Calculated properties

Formula & Space group & System & Theory & Remark & Result \\
\hline
Ba$_{2}$MoO$_{6}$Sr & I4/m & - & r2SCAN meta-GGA & - & hole mass (in the ab plane) 4.0 m_e; hole mass (along c) 9.8 m_e \\
InNiRuSc & F-43m & - & PET-OMat-S (machine-learned potential) & - & lowest optical phonon at the zone centre (negative if imaginary) 159.2 cm⁻¹ \\
(001) IrNi$_{2}$ surface & I4/mmm & 20.6 Å thick layer & HSE06 hybrid DFT & doubtful: it includes the strain energy of another functional's geometry & surface energy 2.2 J/m² \\
Rh2AuZn8 & C2/m & - & r2SCAN meta-GGA & - & nearest neighbours (Rh–Zn) 2.50 Å; nearest neighbours (Zn–Zn) 2.60 Å; nearest neighbours (Au–Zn) 2.65 Å \\